DFT results

NbO–GaN(0001̄) interface
functional: r²SCAN
interfacial energy σ: -1.10 J/m²

Ir₂Si–O-terminated diamond(111) interface
functional: r²SCAN
interfacial energy σ: -2.88 J/m²

Rh–CdS(0001̄) interface
functional: r²SCAN
interfacial energy σ: 0.89 J/m²

Sc₃RuC₄–ZnO(0001) interface
functional: r²SCAN
interfacial energy σ: -4.42 J/m²